compound; space group; theory; mass of Mg taken up in step 1 relative to initial sample mass [%]
YMgIn2; I-42m; r²SCAN; 106.3